Simulation summary

Formula, Space group, System, Functional, Result
orthorhombic BaLaAuTeSe2, Cmcm, fluorine substituting for selenium (FSe), r2SCAN+rVV10 with HSE06 band edges, no-phonon line energy for electron trapping by the defect in charge state 0 1.01 eV; lattice relaxation energy for electron capture by the 0 charge state 0.76 eV; mean phonon energy ħω for electron capture at q = 0 13 meV; Huang–Rhys factor (lower bound) for electron capture in the 0 charge state 58.8; classical barrier for nonradiative electron capture in the 0 charge state 0.02 eV
tetragonal BaO2 (001) on orthorhombic GeSe (001), -, -, r2SCAN+rVV10 with HSE06 band edges, band offset VBM(BaO2) − VBM(GeSe) 0.59 eV; band offset CBM(BaO2) − CBM(GeSe) 3.12 eV
monoclinic Cs5OsO6, C2/m, -, r2SCAN meta-GGA, volume 21.9 A^3/atom
trigonal Zr6CN5, P-31m, -, HSE06 hybrid DFT, electronic DOS in a window of about ±0.4 eV centered on the Fermi energy 0.200 states/eV per atom